First-principles data

When cubic MnSc2S4 [Fd-3m] is calculated with DFT (r2SCAN), the phonon entropy at 50 K is 12.6 J/(mol K), the phonon entropy at 100 K is 50.4 J/(mol K), the phonon entropy at 200 K is 130.2 J/(mol K), the phonon entropy at 298 K is 189.7 J/(mol K), the phonon entropy at 600 K is 305.2 J/(mol K) and the phonon entropy at 1000 K is 392.7 J/(mol K).

When cubic AgTeF6 [Fm-3m] is calculated with DFT (r2SCAN), the phonon entropy at 50 K is 48.8 J/(mol K), the phonon entropy at 100 K is 114.4 J/(mol K), the phonon entropy at 200 K is 214.4 J/(mol K), the phonon entropy at 298 K is 283.2 J/(mol K), the phonon entropy at 600 K is 415.2 J/(mol K) and the phonon entropy at 1000 K is 515.2 J/(mol K).

When hexagonal Rb3Ru2Cl9 [P63/mmc] is calculated with r²SCAN+rVV10, the phonon entropy at 50 K is 81 J/(mol K), the phonon entropy at 100 K is 202 J/(mol K), the phonon entropy at 200 K is 386 J/(mol K), the phonon entropy at 298 K is 512 J/(mol K), the phonon entropy at 600 K is 748 J/(mol K) and the phonon entropy at 1000 K is 924 J/(mol K).

We ran DFT (r2SCAN) on monoclinic Zn2Sn2As3N [C2] and found that its phonon entropy at 50 K is 31.2 J/(mol K), its phonon entropy at 100 K is 91.2 J/(mol K), its phonon entropy at 200 K is 190.4 J/(mol K), its phonon entropy at 298 K is 260.0 J/(mol K), its phonon entropy at 600 K is 392.0 J/(mol K) and its phonon entropy at 1000 K is 492.8 J/(mol K).

We ran DFT (r2SCAN) on K2NaAlO3 [Cmme] and found that its phonon entropy at 50 K is 11.2 J/(mol K), its phonon entropy at 100 K is 44.8 J/(mol K), its phonon entropy at 200 K is 111.3 J/(mol K), its phonon entropy at 298 K is 163.8 J/(mol K), its phonon entropy at 600 K is 271.6 J/(mol K) and its phonon entropy at 1000 K is 357.7 J/(mol K).

We ran DFT (r2SCAN) on hexagonal Ba3Rh2ZrO9 [P63/mmc] and found that its phonon entropy at 50 K is 30 J/(mol K), its phonon entropy at 100 K is 102 J/(mol K), its phonon entropy at 200 K is 242 J/(mol K), its phonon entropy at 298 K is 354 J/(mol K), its phonon entropy at 600 K is 586 J/(mol K) and its phonon entropy at 1000 K is 771 J/(mol K).

We ran DFT (r2SCAN) on BaMnRhO6 [P312] and found that its phonon entropy at 50 K is 18.0 J/(mol K), its phonon entropy at 100 K is 52.2 J/(mol K), its phonon entropy at 200 K is 122.4 J/(mol K), its phonon entropy at 298 K is 183.6 J/(mol K), its phonon entropy at 600 K is 317.7 J/(mol K) and its phonon entropy at 1000 K is 427.5 J/(mol K).

We ran r²SCAN+U on trigonal MgMnTeO6 [P312] and found that its phonon entropy at 50 K is 4.5 J/(mol K), its phonon entropy at 100 K is 23.4 J/(mol K), its phonon entropy at 200 K is 78.3 J/(mol K), its phonon entropy at 298 K is 133.2 J/(mol K), its phonon entropy at 600 K is 261.0 J/(mol K) and its phonon entropy at 1000 K is 369.0 J/(mol K).

We ran DFT (r2SCAN) on K2Be(C2O4)2 [Pnma] and found that its phonon entropy at 50 K is 30 J/(mol K), its phonon entropy at 100 K is 90 J/(mol K), its phonon entropy at 200 K is 194 J/(mol K), its phonon entropy at 298 K is 274 J/(mol K), its phonon entropy at 600 K is 459 J/(mol K) and its phonon entropy at 1000 K is 624 J/(mol K).

When beta-Mg3As2 [P-3m1] is calculated with DFT (r2SCAN), the phonon entropy at 50 K is 13.5 J/(mol K), the phonon entropy at 100 K is 49.0 J/(mol K), the phonon entropy at 200 K is 111.5 J/(mol K), the phonon entropy at 298 K is 156.0 J/(mol K), the phonon entropy at 600 K is 239.5 J/(mol K) and the phonon entropy at 1000 K is 302.5 J/(mol K).

We ran DFT (r2SCAN) on hexagonal gallium(III) phosphite (Ga2(HPO3)3) [P63/m] and found that its phonon entropy at 50 K is 19 J/(mol K), its phonon entropy at 100 K is 63 J/(mol K), its phonon entropy at 200 K is 160 J/(mol K), its phonon entropy at 298 K is 245 J/(mol K), its phonon entropy at 600 K is 449 J/(mol K) and its phonon entropy at 1000 K is 632 J/(mol K).

When monoclinic CuS2O5 [C2/c] is calculated with r²SCAN+rVV10, the phonon entropy at 50 K is 22.4 J/(mol K), the phonon entropy at 100 K is 54.4 J/(mol K), the phonon entropy at 200 K is 114.4 J/(mol K), the phonon entropy at 298 K is 164.8 J/(mol K), the phonon entropy at 600 K is 276.8 J/(mol K) and the phonon entropy at 1000 K is 371.2 J/(mol K).

When orthorhombic MnMoTeO6 [P21212] is calculated with r²SCAN+U+rVV10, the phonon entropy at 50 K is 17.1 J/(mol K), the phonon entropy at 100 K is 56.7 J/(mol K), the phonon entropy at 200 K is 135.0 J/(mol K), the phonon entropy at 298 K is 198.0 J/(mol K), the phonon entropy at 600 K is 332.1 J/(mol K) and the phonon entropy at 1000 K is 440.1 J/(mol K).

We ran r²SCAN+U on gillespite-type CaCrSi4O10 and found that its phonon entropy at 50 K is 19 J/(mol K), its phonon entropy at 100 K is 66 J/(mol K), its phonon entropy at 200 K is 168 J/(mol K), its phonon entropy at 298 K is 258 J/(mol K), its phonon entropy at 600 K is 470 J/(mol K) and its phonon entropy at 1000 K is 654 J/(mol K).

We ran DFT (r2SCAN) on monoclinic ZnTeO4 [C2/c] and found that its phonon entropy at 50 K is 10.8 J/(mol K), its phonon entropy at 100 K is 31.8 J/(mol K), its phonon entropy at 200 K is 76.8 J/(mol K), its phonon entropy at 298 K is 116.4 J/(mol K), its phonon entropy at 600 K is 204.6 J/(mol K) and its phonon entropy at 1000 K is 276.6 J/(mol K).

When orthorhombic Ca3GaN3 [Cmcm] is calculated with DFT (r2SCAN), the phonon entropy at 50 K is 7.0 J/(mol K), the phonon entropy at 100 K is 35.0 J/(mol K), the phonon entropy at 200 K is 99.4 J/(mol K), the phonon entropy at 298 K is 151.9 J/(mol K), the phonon entropy at 600 K is 261.8 J/(mol K) and the phonon entropy at 1000 K is 347.9 J/(mol K).

We ran r²SCAN+U+rVV10 on CsTi2Cl7 [P21/m] and found that its phonon entropy at 50 K is 54 J/(mol K), its phonon entropy at 100 K is 136 J/(mol K), its phonon entropy at 200 K is 265 J/(mol K), its phonon entropy at 298 K is 354 J/(mol K), its phonon entropy at 600 K is 521 J/(mol K) and its phonon entropy at 1000 K is 647 J/(mol K).

When orthorhombic Rb2TeSe2 [Cmc21] is calculated with r²SCAN+rVV10, the phonon entropy at 50 K is 53.0 J/(mol K), the phonon entropy at 100 K is 117.0 J/(mol K), the phonon entropy at 200 K is 195.5 J/(mol K), the phonon entropy at 298 K is 244.0 J/(mol K), the phonon entropy at 600 K is 330.0 J/(mol K) and the phonon entropy at 1000 K is 393.5 J/(mol K).

When rhombohedral zirconium nitride iodide (ZrNI) [R-3m] is calculated with r²SCAN+rVV10, the phonon entropy at 50 K is 8.1 J/(mol K), the phonon entropy at 100 K is 26.4 J/(mol K), the phonon entropy at 200 K is 57.6 J/(mol K), the phonon entropy at 298 K is 80.7 J/(mol K), the phonon entropy at 600 K is 128.1 J/(mol K) and the phonon entropy at 1000 K is 165.0 J/(mol K).

When orthorhombic K2CdSn [Cmcm] is calculated with DFT (r2SCAN), the phonon entropy at 50 K is 44.4 J/(mol K), the phonon entropy at 100 K is 97.2 J/(mol K), the phonon entropy at 200 K is 161.2 J/(mol K), the phonon entropy at 298 K is 200.0 J/(mol K), the phonon entropy at 600 K is 269.2 J/(mol K) and the phonon entropy at 1000 K is 320.0 J/(mol K).

We ran r²SCAN+U+rVV10 on V2Te2O7F2 [P-1] and found that its phonon entropy at 50 K is 22 J/(mol K), its phonon entropy at 100 K is 73 J/(mol K), its phonon entropy at 200 K is 179 J/(mol K), its phonon entropy at 298 K is 268 J/(mol K), its phonon entropy at 600 K is 460 J/(mol K) and its phonon entropy at 1000 K is 618 J/(mol K).

When tetragonal KAlSiS4 [I-4] is calculated with r²SCAN+rVV10, the phonon entropy at 50 K is 23.1 J/(mol K), the phonon entropy at 100 K is 64.4 J/(mol K), the phonon entropy at 200 K is 136.5 J/(mol K), the phonon entropy at 298 K is 192.5 J/(mol K), the phonon entropy at 600 K is 303.8 J/(mol K) and the phonon entropy at 1000 K is 390.6 J/(mol K).

We ran DFT (r2SCAN) on γ-copper(II) molybdate (CuMoO4) [P-1] and found that its phonon entropy at 50 K is 9.0 J/(mol K), its phonon entropy at 100 K is 33.0 J/(mol K), its phonon entropy at 200 K is 82.2 J/(mol K), its phonon entropy at 298 K is 123.6 J/(mol K), its phonon entropy at 600 K is 211.8 J/(mol K) and its phonon entropy at 1000 K is 283.8 J/(mol K).

We ran DFT (r2SCAN) on trigonal BiScTeO6 [P-31c] and found that its phonon entropy at 50 K is 17.1 J/(mol K), its phonon entropy at 100 K is 51.3 J/(mol K), its phonon entropy at 200 K is 122.4 J/(mol K), its phonon entropy at 298 K is 183.6 J/(mol K), its phonon entropy at 600 K is 318.6 J/(mol K) and its phonon entropy at 1000 K is 427.5 J/(mol K).

When monoclinic YScO2Se [P21/m] is calculated with DFT (r2SCAN), the phonon entropy at 50 K is 9.0 J/(mol K), the phonon entropy at 100 K is 33.0 J/(mol K), the phonon entropy at 200 K is 80.5 J/(mol K), the phonon entropy at 298 K is 118.5 J/(mol K), the phonon entropy at 600 K is 197.0 J/(mol K) and the phonon entropy at 1000 K is 258.5 J/(mol K).

When Ra2MnCl6 [P21/c] is calculated with r²SCAN+U+rVV10, the phonon entropy at 50 K is 58.5 J/(mol K), the phonon entropy at 100 K is 146.7 J/(mol K), the phonon entropy at 200 K is 277.2 J/(mol K), the phonon entropy at 298 K is 361.8 J/(mol K), the phonon entropy at 600 K is 514.8 J/(mol K) and the phonon entropy at 1000 K is 629.1 J/(mol K).

When monoclinic CuFeV2O7 [C2] is calculated with r²SCAN+U, the phonon entropy at 50 K is 21 J/(mol K), the phonon entropy at 100 K is 68 J/(mol K), the phonon entropy at 200 K is 160 J/(mol K), the phonon entropy at 298 K is 235 J/(mol K), the phonon entropy at 600 K is 397 J/(mol K) and the phonon entropy at 1000 K is 530 J/(mol K).

When Y6CrSi2S14 [P1] is calculated with DFT (r2SCAN), the phonon entropy at 50 K is 48 J/(mol K), the phonon entropy at 100 K is 182 J/(mol K), the phonon entropy at 200 K is 442 J/(mol K), the phonon entropy at 298 K is 635 J/(mol K), the phonon entropy at 600 K is 1010 J/(mol K) and the phonon entropy at 1000 K is 1297 J/(mol K).

When quartz-type gallium orthoarsenate (GaAsO4) is calculated with DFT (r2SCAN), the phonon entropy at 100 K is 35.4 J/(mol K), the phonon entropy at 200 K is 81.0 J/(mol K), the phonon entropy at 298 K is 118.8 J/(mol K), the phonon entropy at 600 K is 203.4 J/(mol K) and the phonon entropy at 1000 K is 274.2 J/(mol K).

When orthorhombic Ca2PF [Pmmn] is calculated with DFT (r2SCAN), the phonon entropy at 50 K is 5.6 J/(mol K), the phonon entropy at 100 K is 27.6 J/(mol K), the phonon entropy at 200 K is 74.8 J/(mol K), the phonon entropy at 298 K is 109.2 J/(mol K), the phonon entropy at 600 K is 175.6 J/(mol K) and the phonon entropy at 1000 K is 226.0 J/(mol K).

When cubic caesium hexafluorogermanate (Cs2GeF6) [Fm-3m] is calculated with DFT (r2SCAN), the phonon entropy at 50 K is 54.0 J/(mol K), the phonon entropy at 100 K is 118.8 J/(mol K), the phonon entropy at 200 K is 216.0 J/(mol K), the phonon entropy at 298 K is 287.1 J/(mol K), the phonon entropy at 600 K is 430.2 J/(mol K) and the phonon entropy at 1000 K is 541.8 J/(mol K).

When hexagonal W3MoTe2Se6 [P-6m2] is calculated with r²SCAN+rVV10, the phonon entropy at 50 K is 36 J/(mol K), the phonon entropy at 100 K is 120 J/(mol K), the phonon entropy at 200 K is 272 J/(mol K), the phonon entropy at 298 K is 380 J/(mol K), the phonon entropy at 600 K is 582 J/(mol K) and the phonon entropy at 1000 K is 733 J/(mol K).